Computed values

sodium copper titanium telluride (NaCu3TiTe4) in P-43m, no. 215
functional: r2SCAN+rVV10
mean Bader charge (Na): 0.82 e
mean Bader charge (Cu): 0.21 e
mean Bader charge (Ti): 1.46 e
mean Bader charge (Te): -0.72 e

AgGaOS in P21/c
functional: r²SCAN
mean Bader charge (Ag): 0.37 e
mean Bader charge (Ga): 1.76 e
mean Bader charge (O): -1.31 e
mean Bader charge (S): -0.82 e

Y3AuGa3 intermetallic in C2/m, no. 12
functional: r²SCAN
mean Bader charge (Y): 1.63 e
mean Bader charge (Au): -1.59 e
mean Bader charge (Ga): -1.10 e

MoGaAl intermetallic in P1, no. 1
functional: r²SCAN
mean Bader charge (Mo): -0.75 e
mean Bader charge (Ga): -0.50 e
mean Bader charge (Al): 1.25 e

Sc6PtGa5 intermetallic in Cmmm, no. 65
functional: r²SCAN
mean Bader charge (Sc): 1.46 e
mean Bader charge (Pt): -2.18 e
mean Bader charge (Ga): -1.31 e

ZrAuZn2 intermetallic in F-43m, no. 216
functional: r²SCAN
mean Bader charge (Zr): 1.59 e
mean Bader charge (Au): -1.40 e
mean Bader charge (Zn): -0.09 e

barium lanthanum fluoride (Ba2LaF8) in Immm, no. 71
functional: r²SCAN
mean Bader charge (Ba): 1.74 e
mean Bader charge (La): 2.40 e
mean Bader charge (F): -0.73 e

GaPuO3 in Pnma
functional: r2SCAN+U
mean Bader charge (Ga): 2.00 e
mean Bader charge (Pu): 2.13 e
mean Bader charge (O): -1.38 e

C6H14Ge3N2O6 in P2_12_12, no. 18
functional: r2SCAN+rVV10
mean Bader charge (N): -1.18 e
mean Bader charge (H): 0.13 e
mean Bader charge (Ge): 2.51 e
mean Bader charge (C): 0.13 e
mean Bader charge (O): -1.30 e

Hf2Zr in Cmcm
functional: r²SCAN
mean Bader charge (Hf): -0.18 e
mean Bader charge (Zr): 0.36 e

erbium rhodium boride (ErRhB4) in Pbam, no. 55
functional: r²SCAN
mean Bader charge (Er): 1.76 e
mean Bader charge (Rh): -0.15 e
mean Bader charge (B): -0.40 e

W3Cr intermetallic in Fm-3m, no. 225
functional: r²SCAN
mean Bader charge (W): -0.14 e
mean Bader charge (Cr): 0.43 e

BaSr3Ir intermetallic in Cmcm, no. 63
functional: r2SCAN+rVV10
mean Bader charge (Ba): 0.74 e
mean Bader charge (Sr): 0.62 e
mean Bader charge (Ir): -2.61 e

Li6Si2O7 (lithium pyrosilicate) in P-42_1m, no. 113
functional: r²SCAN
mean Bader charge (Li): 0.90 e
mean Bader charge (Si): 3.30 e
mean Bader charge (O): -1.71 e

Zr2OS3 in C2/m, no. 12
functional: r²SCAN
mean Bader charge (Zr): 2.29 e
mean Bader charge (O): -1.36 e
mean Bader charge (S): -1.08 e

rubidium lead protactinium selenide (Rb3Pb2PaSe6) in C2/m, no. 12
functional: r2SCAN+rVV10
mean Bader charge (Rb): 0.79 e
mean Bader charge (Pb): 0.97 e
mean Bader charge (Pa): 2.18 e
mean Bader charge (Se): -1.08 e

platinum rhodium antimonide (Pt2RhSb) in Cmmm, no. 65
functional: r²SCAN
mean Bader charge (Pt): -0.48 e
mean Bader charge (Rh): -0.01 e
mean Bader charge (Sb): 0.98 e

ytterbium iron rhodium germanide (YbFeRhGe2) in I-4m2, no. 119
functional: r²SCAN
mean Bader charge (Yb): 1.46 e
mean Bader charge (Fe): 0.33 e
mean Bader charge (Rh): -0.78 e
mean Bader charge (Ge): -0.50 e

nickel vanadium sulfide (NiV4S8) in C2/m, no. 12
functional: r²SCAN
mean Bader charge (Ni): 0.84 e
mean Bader charge (V): 1.54 e
mean Bader charge (S): -0.88 e

Sc2Pt2Al3Si in Cm
functional: r²SCAN
mean Bader charge (Sc): 1.58 e
mean Bader charge (Pt): -3.44 e
mean Bader charge (Al): 1.37 e
mean Bader charge (Si): -0.39 e

Sc4CoPd in C2/c
functional: r²SCAN
mean Bader charge (Sc): 1.27 e
mean Bader charge (Co): -2.41 e
mean Bader charge (Pd): -2.69 e

cerium uranium oxide (CeU4O10) in R-3m, no. 166
functional: r2SCAN+U
mean Bader charge (Ce): 2.30 e
mean Bader charge (U): 2.67 e
mean Bader charge (O): -1.30 e

LaGaSn intermetallic in P3m1, no. 156
functional: r²SCAN
mean Bader charge (La): 1.42 e
mean Bader charge (Ga): -0.58 e
mean Bader charge (Sn): -0.84 e

C12H14N6O in Cc, no. 9
functional: r2SCAN+rVV10
mean Bader charge (C): 0.39 e
mean Bader charge (H): 0.09 e
mean Bader charge (O): -1.14 e
mean Bader charge (N): -0.80 e